First-principles data

Formula, Space group, Case, Method, Remark, Result
kagome iron germanide, -, "tantalum-on-germanium substitution (site 2 of 2), 1 of 18 replaced", hybrid DFT (HSE06), doubtful: it includes the strain energy of another functional's geometry, substitution energy 0.93 eV
Zn2NBr, Pna21, -, DFT (r2SCAN), -, distance to the next valence band 0.00 eV
B2 uranium antimonide, -, -, r²SCAN+rVV10, -, states at the Fermi level 0.24 per eV per atom
Tl2Zr(BO3)2, R-3m, -, r²SCAN+rVV10, -, field gradient Vzz (Tl) 8.23 ×10²¹ V/m²; field gradient's asymmetry (Tl) 0.00; field gradient Vzz (Zr) 2.57 ×10²¹ V/m²; field gradient's asymmetry (Zr) 0.00; quadrupole coupling size (Zr) 10.9 MHz; highest NQR line (Zr) 3.27 MHz
LaNb(PO4)2(SO4), Cc, -, DFT (r2SCAN), -, isochoric specific heat at 298 K 0.536 J/(g K)
BaSn4Te5, Immm, -, r²SCAN+rVV10, -, electron density of states mass 0.67 m_e; effective density of conduction states at 300 K 1.4e+19 per cm³; distance to the next conduction band 0.08 eV; hole mass 0.13 m_e; hole density of states mass 0.22 m_e; effective density of valence states at 300 K 2.6e+18 per cm³
NbSeI3, C2/c, -, hybrid DFT (HSE06), -, calculated least direct gap 1.52 eV; calculated band gap with spin-orbit coupling 1.48 eV; calculated least direct gap with spin-orbit coupling 1.50 eV
UAu2, P6/mmm, -, DFT (r2SCAN), -, reflectance (450 nm) 53 %; reflectance (550 nm) 53 %; reflectance (633 nm) 56 %; reflectance (650 nm) 57 %
Cd2GeSe4, I-42m, -, r²SCAN+rVV10, -, mean electron mass 0.20 m_e
BaRhIn, P21/c, -, DFT (r2SCAN), -, states at the Fermi level per eV per atom of its element (Ba 5d) 0.33; states at the Fermi level per eV per atom of its element (Rh 4d) 0.44; states at the Fermi level per eV per atom of its element (In 5s) 0.037; states at the Fermi level per eV per atom of its element (In 5p) 0.56
CaLaGe3, Fmmm, -, DFT (r2SCAN), -, "lowest optical vibration at Γ 65 cm⁻¹; highest vibration at Γ, without the longitudinal shift 240 cm⁻¹"
Hf3AlB8, P6/mmm, -, DFT (r2SCAN), -, density 9.39 g/cm³; energy above competing phases 50 meV/atom; cohesive energy 6.79 eV/atom; states at Fermi level 0.13 per eV per atom
BaYCuTe3 (130) surface, Cmcm, -, DFT (r2SCAN), -, surface ionization energy 4.22 eV
YBi2Cu2O4Se2, I4/mmm, -, r²SCAN+rVV10, -, energy of formation -1.58 eV/atom
ZrTi5C6, C2/m, -, DFT (r2SCAN), -, colour CIELAB (L*) 73; colour CIELAB (a*) 1; colour CIELAB (b*) 0.00; colour CIELAB (C*) 1
CaAu2F12, C2, valence-band holes, r²SCAN+SOC, "The holes are so heavy that they may hop rather than move in bands, which the calculation assumes", Seebeck coefficient at 900 K (doping 1e+18 per cm³) 866 μV/K; Seebeck coefficient at 900 K (doping 1e+19 per cm³) 668 μV/K; Seebeck coefficient at 900 K (doping 1e+20 per cm³) 470 μV/K; Seebeck coefficient at 900 K (doping 1e+21 per cm³) 268 μV/K
C7H4S3, C2/c, -, hybrid DFT (HSE06), -, calculated band gap 2.41 eV
ZnSnSb2(100) grown on HgCdTe2(001) [zincblende (100)], -, -, r²SCAN+rVV10, -, work of separation 0.98 J/m²; shortest distance across 2.65 Å
KLi4Pd3F12, Im-3, -, DFT (r2SCAN), -, interband ε2 (0.5 eV) 0.00; interband ε2 (0.75 eV) 0.94; interband ε2 (1 eV) 1.6; interband ε2 (1.25 eV) 0.04; interband ε2 (1.5 eV) 0.00; interband ε2 (2 eV) 0.35
MoMn2B4, Immm, -, DFT (r2SCAN), -, bulk modulus 260 GPa
Tl3PaV2S6, C2/m, -, DFT (r2SCAN), -, energy of formation -1.17 eV/atom
MoxW1−xS2 (x = 0.359), R3m, random substitutional alloy, hybrid DFT (HSE06), -, calculated band gap with spin-orbit coupling 1.51 eV; least direct gap at the points calculated 2.22 eV; calculated gap bowing 0.11 eV
Ba2MgH6, P-3m1, temperature: 300, hybrid DFT (HSE06), -, lattice thermal conductivity in its best direction at 300 K by the Boltzmann equation in HSE06 5.61 W/(m K); mean lattice thermal conductivity with one isotope of each element at 300 K by the Boltzmann equation in HSE06 4.99 W/(m K); share of the heat-carrying phonons' scattering that is by four-phonon collisions at 300 K by the Boltzmann equation in HSE06 4.9 %; free path beyond which half of the heat is carried at 300 K by the Boltzmann equation in HSE06 47.2 nm; lattice thermal conductivity along a at 300 K by the Boltzmann equation in HSE06 4.59 W/(m K); lattice thermal conductivity along b at 300 K by the Boltzmann equation in HSE06 4.59 W/(m K)
Ca5ZnO6, C2/m, electrons, r²SCAN+SOC, -, Seebeck coefficient at 600 K (doping 1e+18 per cm³) -476 μV/K; Seebeck coefficient at 600 K (doping 1e+19 per cm³) -281 μV/K; Seebeck coefficient at 600 K (doping 1e+20 per cm³) -114 μV/K